monoclinic SnBrF (P2₁/c) / r²SCAN / unit cell volume: 621.6 Å³ / number of formula units Z: 8